Cu<sub>2</sub>NiTiO<sub>4</sub> in Pbcm, No. 57 by r2SCAN+U -> total magnetic moment per atom 0.00 Bohr magnetons per atom
monoclinic SrBiO<sub>3</sub> by r²SCAN -> total magnetic moment per atom 0.00 Bohr magnetons per atom
Ta12NbO33 in C2 by r²SCAN -> total magnetic moment per atom 0.02 Bohr magnetons per atom
rhombohedral LaFeO<sub>3</sub> by HSE -> total magnetic moment per atom 0.00 Bohr magnetons per atom; vs expt.: LaFeO3 (orthorhombic perovskite, Pnma): saturation moment per atom = 0.0088 μB (single crystal, in a saturating field, weak ferromagnetic moment of canted antiferromagnet)
YScGa2 in Amm2 by r²SCAN -> total magnetic moment per atom 0.10 Bohr magnetons per atom
CaMn<sub>3</sub>Br<sub>8</sub> in R-3m, No. 166 by r2SCAN+U+rVV10 -> total magnetic moment per atom 0.00 Bohr magnetons per atom
Mn<sub>5</sub>SbAs<sub>4</sub> in Immm, No. 71 by SCAN -> total magnetic moment per atom 2.00 Bohr magnetons per atom
Ba3Mn2S6 in I4/mmm by r2SCAN+rVV10 -> total magnetic moment per atom 0.00 Bohr magnetons per atom
Hf2Mn17 in P1 by r²SCAN -> total magnetic moment per atom 0.00 Bohr magnetons per atom
RbRu<sub>2</sub>S<sub>2</sub> in I4/mmm, No. 139 by r2SCAN+rVV10 -> total magnetic moment per atom 0.00 Bohr magnetons per atom
Mn2FeB2 in P4/mbm by r²SCAN -> total magnetic moment per atom 1.31 Bohr magnetons per atom
Rb<sub>2</sub>PaNp<sub>2</sub>Se<sub>6</sub> in C2/m, No. 12 by r2SCAN+rVV10 -> total magnetic moment per atom 0.82 Bohr magnetons per atom
Cs<sub>2</sub>Zn<sub>5</sub>As<sub>4</sub> in Cmcm, No. 63 by r²SCAN -> total magnetic moment per atom 0.00 Bohr magnetons per atom
MnCoSn<sub>4</sub> in I4/m, No. 87 by r²SCAN -> total magnetic moment per atom 0.17 Bohr magnetons per atom
Sc<sub>5</sub>Al<sub>3</sub> in I4/mmm, No. 139 by r²SCAN -> total magnetic moment per atom 0.00 Bohr magnetons per atom
CeCuHf<sub>2</sub>N<sub>4</sub> in Cmcm, No. 63 by HSE -> total magnetic moment per atom 0.10 Bohr magnetons per atom
Pb<sub>2</sub>Sc<sub>9</sub>N<sub>6</sub>S<sub>2</sub> in P-3m1, No. 164 by r²SCAN -> total magnetic moment per atom 0.00 Bohr magnetons per atom
Fe<sub>4</sub>Rh<sub>15</sub>Cu in P4/mmm, No. 123 by r²SCAN -> total magnetic moment per atom 0.00 Bohr magnetons per atom
RbFeCrF<sub>6</sub> in C2, No. 5 by r2SCAN+U -> total magnetic moment per atom 0.78 Bohr magnetons per atom
Cr<sub>2</sub>CoNi<sub>2</sub>Be<sub>20</sub>Al<sub>5</sub> in I-4m2, No. 119 by r²SCAN -> total magnetic moment per atom 0.15 Bohr magnetons per atom
Li2EuGeS4 in I-42m by r²SCAN (remark: in its own antiferromagnetic order) -> total magnetic moment per atom 0.00 Bohr magnetons per atom
Cs2AmO2Cl4 in C2/m by r2SCAN+rVV10 -> total magnetic moment per atom 0.33 Bohr magnetons per atom
IrNi<sub>7</sub> in Fm-3m, No. 225 by r²SCAN -> total magnetic moment per atom 0.74 Bohr magnetons per atom
Cs<sub>3</sub>Cu<sub>5</sub>O<sub>4</sub> in P2<sub>1</sub>, No. 4 by r2SCAN+U -> total magnetic moment per atom 0.00 Bohr magnetons per atom
LiTi3S6 in P-3m1 by r2SCAN+rVV10 -> total magnetic moment per atom 0.00 Bohr magnetons per atom
TlMg<sub>5</sub>Cd<sub>3</sub>Se<sub>9</sub> in P1, No. 1 by HSEsol -> total magnetic moment per atom 0.00 Bohr magnetons per atom
CaGdSb in I4/mmm, No. 139 by r²SCAN -> total magnetic moment per atom 2.70 Bohr magnetons per atom
NaCaMnO<sub>4</sub> in Cmcm, No. 63 by r2SCAN+U -> total magnetic moment per atom 0.00 Bohr magnetons per atom
NaBaSbS3 in P21/c by r²SCAN -> total magnetic moment per atom 0.00 Bohr magnetons per atom
Zn<sub>4</sub>MnSe<sub>5</sub> in I-4, No. 82 by r2SCAN+rVV10 -> total magnetic moment per atom 0.00 Bohr magnetons per atom
Rh<sub>2</sub>CoIn in I4/mmm, No. 139 by r²SCAN (remark: doubtful: the cell isn't fully relaxed) -> total magnetic moment per atom 0.74 Bohr magnetons per atom
RuSi31B16P16 in C2 by r²SCAN -> total magnetic moment per atom 0.00 Bohr magnetons per atom